DFT results

crystal & symmetry & theory & E_f [eV per atom] \\
\hline
CuIrTe4 & P2/m & r²SCAN+rVV10 & -0.16 \\
rhombohedral Ce3 N8 Pa1 Sr4 & R-3m & r²SCAN & -1.47 \\
tetragonal Hg1 Sb4 Sn2 Zn1 & I-4 & r²SCAN+rVV10 & -0.02 \\
triclinic C₂₁H₁₅NS & P-1 & r²SCAN+rVV10 & 0.04 \\
YCoF6 & C2 & r²SCAN+U & -3.25 \\
orthorhombic Mo2 Ni1 Rh1 & Pmmm & PBEsol & -0.10 \\
monoclinic Ga1 Mo6 N2 Ni3 & P2₁ & r²SCAN & -0.28 \\
Ba6AuBi2I3 & C2/m & r²SCAN+rVV10 & -1.43 \\